At the r2SCAN with HSE06 band edges level, a Fe<sub>Be</sub> center in chalcopyrite BeP<sub>2</sub>Si shows a ZPL energy for electron capture by the +1 charge state of 1.41 eV, a lattice reorganization energy λ (e⁻ capture, initial q = +1) of 0.11 eV, a PL band maximum ħω_max for radiative capture of a CBM electron in charge state +1 of 1.31 eV and a PL FWHM (300 K, electron capture, initial charge +1) of 0.18 eV.

At the r²SCAN level, Ta6NbMo in Cmmm shows a K<sub>0</sub> of 205 GPa.

According to r²SCAN, hexagonal thulium copper silicide (TmCuSi) in P6<sub>3</sub>/mmc, no. 194 has a DOS at the Fermi level of 0.35 per eV per atom.

At the r²SCAN level, orthorhombic Yb<sub>3</sub>Ni intermetallic in Pnma, no. 62 shows a n(Yb 5d) per atom summed over filled states of 1.7, a mean energy of the filled ytterbium 5d states measured from the Fermi level of -1.67 eV, a n(Yb 4f) per atom summed over filled states of 13.7, a mean energy of the filled ytterbium 4f states measured from the Fermi level of -0.32 eV, a n(Ni 3d) per atom summed over filled states of 8.9 and a mean energy of the filled nickel 3d states measured from the Fermi level of -1.81 eV.

According to r²SCAN, tetragonal Sc<sub>2</sub>AuGa intermetallic in P4/mmm, no. 123 has a n(Sc 3d) per atom summed over filled states of 1.8, a mean energy of the filled scandium 3d states measured from the Fermi level of -2.31 eV, a n(Au 5d) per atom summed over filled states of 9.6, a mean energy of the filled gold 5d states measured from the Fermi level of -5.29 eV, a n(Ga 4s) per atom summed over filled states of 1.3 and a mean energy of the filled gallium 4s states measured from the Fermi level of -6.63 eV.

According to r²SCAN, MgIr3P2 in C2/m has a R(450 nm) of 44 %, a R(550 nm) of 46 %, a R(633 nm) of 49 % and a R(650 nm) of 49 %.

According to r2SCAN+rVV10 shifted to the HSE06 gap, orthorhombic lead samarium copper selenide (PbSmCuSe<sub>3</sub>) in Cmcm, no. 63 (remark: 4f levels left out) has a calculated excess of the optical onset over the energy gap of 0.18 eV, a direct-transition absorption onset at α = 10 × 10⁴ cm⁻¹ of 2.83 eV, a 589 nm absorption coefficient due to k-conserving transitions of 0.32 per μm and an ideal PCE at 0.5 μm absorber thickness (direct transitions only) of 17.1 %.

According to r²SCAN, Y2NiPt4Ga3 in P-4m2 has a principal component of the electric field gradient at the yttrium site of 3.98 ×10²¹ V/m², an asymmetry parameter of the electric field gradient at Y of 0.07, a principal component of the electric field gradient at the nickel site of -3.20 ×10²¹ V/m², an asymmetry parameter of the electric field gradient at Ni of 0.00, a magnitude of the Ni quadrupole coupling constant of 12.5 MHz and a frequency of the uppermost Ni NQR line of 6.26 MHz.